Task: estimate the r2SCAN+U result for Cu$_6$LuO$_8$ in Fm$\bar{3}$m.
Answer: bulk modulus B$_0$ 144 GPa

Q: What does r²SCAN give for Rh$_5$Hf$_4$Ca in P4/mmm?
A: The bulk modulus B$_0$ is 127 GPa.

Task: estimate the r²SCAN result for GaAu$_4$Sr$_2$Si$_3$ in P$\bar{4}$m2.
Answer: bulk modulus B$_0$ 91 GPa

Q: What does r2SCAN+rVV10 give for BeAs$_2$ in I4$_1$22?
A: The bulk modulus B$_0$ is 63 GPa.

Task: estimate the r²SCAN result for Zr6NS8O33F9 in P1.
Answer: bulk modulus B$_0$ 15 GPa

Task: estimate the r²SCAN result for Sr6Pt(CN2)2N3 in P21212.
Answer: bulk modulus B$_0$ 64 GPa

Q: What does r²SCAN give for AgNiLa$_6$ in I4/mmm?
A: The bulk modulus B$_0$ is 36 GPa.

Task: estimate the PET-OMAD-S (machine-learned potential) result for PtMoHf$_2$ in P4/mmm.
Answer: bulk modulus B$_0$ 170 GPa

Task: estimate the r²SCAN result for AuAg$_4$La in F$\bar{4}$3m.
Answer: bulk modulus B$_0$ 93 GPa

Q: What does r²SCAN give for FeNiLaCaO$_6$ in Pc?
A: The bulk modulus B$_0$ is 176 GPa.

Task: estimate the r²SCAN result for Cu$_4$PdHf in F$\bar{4}$3m.
Answer: bulk modulus B$_0$ 175 GPa

Q: What does r2SCAN+rVV10 give for C6H8Cl2O4Pb2 in P21/c?
A: The bulk modulus B$_0$ is 35 GPa.